Compound, Symmetry, System, Functional, Result
Mg2Cr3TiS8, "R-3m, no. 166", T/K = 600, DFT (r2SCAN), κph 6.1 W/m-K; lattice thermal conductivity κl in the absence of isotopic disorder 6.1 W/m-K; phonon thermal conductivity for a grain size of 100 nm 3.8 W/m-K; thermal diffusivity of the lattice 2.9 mm²/s; CV 2.09 MJ/(m³ K); heat-capacity-weighted relative anharmonic linewidth (% of phonon frequency) 1.7
CaAgAs, "Pnma, no. 62", T/K = 300, DFT (r2SCAN), lattice thermal conductivity (κl) along [100] 1.3 W/m-K; b-direction phonon thermal conductivity kph 1.5 W/m-K; phonon thermal conductivity parallel to c 1.1 W/m-K